1. KLiTa2O6 (space group R3): PBEsol unit cell volume (hexagonal axes, 30 atoms) 369.4 Å³
2. MgPb4Te3SSe (space group Cm): PBEsol unit cell volume 583.6 Å³, number of formula units Z 2
3. BiOBr (space group Pnma): HSEsol volume of the conventional unit cell (12 atoms) 257.0 Å³
4. Mg5Cu12Al12 (space group I-43m): r²SCAN unit cell volume 824.8 Å³, number of formula units Z 2, volume per atom 14.22 Å³